DFT results

With PBEsol+SOC, we obtain for AlFe3Mg2 (No. 166) a calculated band gap of 0.00 eV.

Calculations on VS2 (vanadium disulfide) (No. 166) ((0001) biaxial strain, ε = -1.6%) with DFT-LDA yield a V/N of 15.7 A^3/atom.

With r2SCAN meta-GGA, we obtain for Ir2OY6 (No. 14) an elastic tensor component C46 of -1.4 GPa.

Calculations on NiOZr3 (No. 63) ((001) biaxial strain, ε = -1%) with DFT (PBEsol) yield a lowest zone-centre optic mode frequency (negative when imaginary) of 89.80 cm⁻¹.